DFT results

compound  symmetry  theory  rigidity modulus [GPa]  Young modulus [GPa]
TaTiB2  Amm2  r2SCAN  213  501